Computed values

body-centered cubic elemental tantalum; PBEsol; mean density of states in a window of roughly ±0.4 eV centred on E_F: 1.273 states/eV per atom; Hill-averaged shear modulus G_H: 68.40 GPa; Young's modulus (Voigt–Reuss–Hill average): 185.0 GPa; single-crystal elastic constant C11: 286.4 GPa; single-crystal elastic constant C12: 170.9 GPa; single-crystal elastic constant C44: 76.58 GPa; vs lab value: shear modulus = 70.5 GPa (polycrystal, 293 K, technically pure, vacuum-arc melted), Young's modulus = 190 GPa (bcc, 293 K), C11 = 261 GPa (bcc, single crystal, 300 K, adiabatic), C12 = 154.46 GPa (cubic, single crystal, 298 K), C44 = 82 GPa (bcc, 300 K, adiabatic)
φ-AgIn2, neutral In vacancy (V_{In}), 24-atom cell; r2SCAN; mean density of states in a window of roughly ±0.4 eV centred on E_F: 0.405 states/eV per atom
Nb2CAs MAX phase (space group P63/mmc), Bi substituting for As, 1 in 8; PBEsol; mean density of states in a window of roughly ±0.4 eV centred on E_F: 0.374 states/eV per atom
Ag3Ca (space group Pm-3m); PW91; mean density of states in a window of roughly ±0.4 eV centred on E_F: 0.442 states/eV per atom
MoN2Si (space group P6_3/mmc); r2SCAN; mean density of states in a window of roughly ±0.4 eV centred on E_F: 0.266 states/eV per atom
Co3RuSi4 (space group R3); PBE; mean density of states in a window of roughly ±0.4 eV centred on E_F: 0.515 states/eV per atom; spin polarization around the Fermi energy: -27.33 %; maximum site-projected spin moment: 0.298 μB
ruthenia (space group P4_2/mnm); LDA; mean density of states in a window of roughly ±0.4 eV centred on E_F: 0.664 states/eV per atom
Al13Os4 (space group C2/m), Ga-on-Al substitution (Ga_{Al}) (site 7 of 7), 3.85% Ga; r2SCAN; mean density of states in a window of roughly ±0.4 eV centred on E_F: 0.229 states/eV per atom
La3Pb (space group Pm-3m); PBE; mean density of states in a window of roughly ±0.4 eV centred on E_F: 1.214 states/eV per atom
NSc2Se (space group P4/mmm); PBE (remark: doubtful); mean density of states in a window of roughly ±0.4 eV centred on E_F: 0.317 states/eV per atom
CHfN2Ti2 (space group I4/mmm), B-on-C substitution (B_{C}), 1 in 5; r2SCAN; mean density of states in a window of roughly ±0.4 eV centred on E_F: 0.349 states/eV per atom
AsGa7Sb6 (space group R3m), Se-on-Sb substitution (Se_{Sb}) (site 2 of 6), 5.56% Se; r²SCAN+rVV10; mean density of states in a window of roughly ±0.4 eV centred on E_F: 0.085 states/eV per atom
Pt3Se5Te (space group P3m1), Sb-on-Se substitution (Sb_{Se}) (site 3 of 5), 1 in 20; PBE+D3(BJ); mean density of states in a window of roughly ±0.4 eV centred on E_F: 0.312 states/eV per atom
WV6N7 (space group R-3), neutral N interstitial, 28-atom cell; vdW-DF-cx; mean density of states in a window of roughly ±0.4 eV centred on E_F: 0.505 states/eV per atom
niobium(IV) selenide, P-on-Se substitution (P_{Se}) in a sheet, under +0.5% of biaxial strain in its plane, 12.5% P; LDA; mean density of states in a window of roughly ±0.4 eV centred on E_F: 0.482 states/eV per atom
rocksalt titanium(IV) carbide; r2SCAN; mean density of states in a window of roughly ±0.4 eV centred on E_F: 0.140 states/eV per atom